{"formula": "UInTl2I6", "sg": "No. 146", "xc": "r2SCAN+U", "U-projected spin moment magnitude from a calculation with spin-orbit coupling [Bohr magnetons]": 2.75, "total spin magnetic moment with spin-orbit coupling [μB per formula unit]": 2.90}
{"formula": "USr2Rb3Se6", "sg": "No. 12", "xc": "r2SCAN+rVV10", "U-projected spin moment magnitude from a calculation with spin-orbit coupling [Bohr magnetons]": 1.22}
{"formula": "Pb6AmF15", "sg": "R3m", "xc": "DFT (r2SCAN)", "Am-projected spin moment magnitude from a calculation with spin-orbit coupling [Bohr magnetons]": 5.34, "total spin magnetic moment with spin-orbit coupling [μB per formula unit]": 5.83}
{"formula": "V2NbTaO6", "sg": "No. 146", "xc": "r2SCAN+U", "Nb-projected spin moment magnitude from a calculation with spin-orbit coupling [Bohr magnetons]": 0.72, "V-projected spin moment magnitude from a calculation with spin-orbit coupling [Bohr magnetons]": 2.01}
{"formula": "MnPb2BaBr8", "sg": "No. 10", "xc": "r2SCAN+U+rVV10", "Mn-projected spin moment magnitude from a calculation with spin-orbit coupling [Bohr magnetons]": 4.56}
{"formula": "FeHgO3", "sg": "No. 11", "xc": "r2SCAN+U+rVV10", "Fe-projected spin moment magnitude from a calculation with spin-orbit coupling [Bohr magnetons]": 3.50}
{"formula": "EuRb2I4", "sg": "No. 55", "xc": "r2SCAN+rVV10", "Eu-projected spin moment magnitude from a calculation with spin-orbit coupling [Bohr magnetons]": 6.91, "total spin magnetic moment with spin-orbit coupling [μB per formula unit]": 6.98}
{"formula": "VNpCaO6", "sg": "No. 14", "xc": "r2SCAN+U", "Np-projected spin moment magnitude from a calculation with spin-orbit coupling [Bohr magnetons]": 1.51}
{"formula": "YCm5N6", "sg": "No. 12", "xc": "DFT (r2SCAN)", "size of the spin moment μ_S per curium atom with spin-orbit interaction included [Bohr magnetons]": 6.30, "total spin magnetic moment with spin-orbit coupling [μB per formula unit]": 34.07}
{"formula": "TcRb2I5Br", "sg": "No. 107", "xc": "r2SCAN+rVV10", "Tc-projected spin moment magnitude from a calculation with spin-orbit coupling [Bohr magnetons]": 2.21}
{"formula": "LiBiMnF6", "sg": "P-31c", "xc": "r2SCAN+U", "Mn-projected spin moment magnitude from a calculation with spin-orbit coupling [Bohr magnetons]": 4.25}
{"formula": "WAmBa2O6", "sg": "No. 12", "xc": "r2SCAN+U", "Am-projected spin moment magnitude from a calculation with spin-orbit coupling [Bohr magnetons]": 5.11, "W-projected spin moment magnitude from a calculation with spin-orbit coupling [Bohr magnetons]": 0.43}
{"formula": "La8SiBi5", "sg": "No. 82", "xc": "r2SCAN+rVV10", "La-projected spin moment magnitude from a calculation with spin-orbit coupling [Bohr magnetons]": 0.20, "total spin magnetic moment with spin-orbit coupling [μB per formula unit]": 3.89}
{"formula": "Ba2Eu2SbAsO", "sg": "I4mm", "xc": "r2SCAN+rVV10", "Eu-projected spin moment magnitude from a calculation with spin-orbit coupling [Bohr magnetons]": 6.60, "total spin magnetic moment with spin-orbit coupling [μB per formula unit]": 13.92}
{"formula": "PaP2O6F2", "sg": "No. 164", "xc": "r2SCAN+rVV10", "Pa-projected spin moment magnitude from a calculation with spin-orbit coupling [Bohr magnetons]": 0.75, "total spin magnetic moment with spin-orbit coupling [μB per formula unit]": 0.93}
{"formula": "Au6TiZr", "sg": "No. 12", "xc": "DFT (r2SCAN)", "Ti-projected spin moment magnitude from a calculation with spin-orbit coupling [Bohr magnetons]": 0.66}
{"formula": "Rb3LaPu2Se6", "sg": "C2/m", "xc": "r2SCAN+rVV10", "Pu-projected spin moment magnitude from a calculation with spin-orbit coupling [Bohr magnetons]": 4.67, "total spin magnetic moment with spin-orbit coupling [μB per formula unit]": 9.72}
{"formula": "ZnPt2Fe", "sg": "No. 139", "xc": "DFT (r2SCAN)", "Fe-projected spin moment magnitude from a calculation with spin-orbit coupling [Bohr magnetons]": 3.43, "Pt-projected spin moment magnitude from a calculation with spin-orbit coupling [Bohr magnetons]": 0.30, "total spin magnetic moment with spin-orbit coupling [μB per formula unit]": 3.94}
{"formula": "Zn3Ti2Hf", "sg": "No. 123", "xc": "DFT (r2SCAN)", "Ti-projected spin moment magnitude from a calculation with spin-orbit coupling [Bohr magnetons]": 0.28}
{"formula": "WAm6O12", "sg": "No. 148", "xc": "DFT (r2SCAN)", "Am-projected spin moment magnitude from a calculation with spin-orbit coupling [Bohr magnetons]": 5.12, "total spin magnetic moment with spin-orbit coupling [μB per formula unit]": 35.01}
{"formula": "MnVSb", "sg": "No. 216", "xc": "DFT (r2SCAN)", "V-projected spin moment magnitude from a calculation with spin-orbit coupling [Bohr magnetons]": 2.19, "Mn-projected spin moment magnitude from a calculation with spin-orbit coupling [Bohr magnetons]": 3.28, "total spin magnetic moment with spin-orbit coupling [μB per formula unit]": 0.91}
{"formula": "HfPuSr2N4", "sg": "No. 10", "xc": "DFT (r2SCAN)", "Pu-projected spin moment magnitude from a calculation with spin-orbit coupling [Bohr magnetons]": 3.46, "total spin magnetic moment with spin-orbit coupling [μB per formula unit]": 3.84}
{"formula": "PtFe2W", "sg": "No. 119", "xc": "DFT (r2SCAN)", "W-projected spin moment magnitude from a calculation with spin-orbit coupling [Bohr magnetons]": 0.60, "total spin magnetic moment with spin-orbit coupling [μB per formula unit]": 3.88}
{"formula": "V2USe6", "sg": "No. 12", "xc": "r2SCAN+rVV10", "U-projected spin moment magnitude from a calculation with spin-orbit coupling [Bohr magnetons]": 0.97, "V-projected spin moment magnitude from a calculation with spin-orbit coupling [Bohr magnetons]": 1.54, "Se-projected spin moment magnitude from a calculation with spin-orbit coupling [Bohr magnetons]": 0.11, "total spin magnetic moment with spin-orbit coupling [μB per formula unit]": 3.93}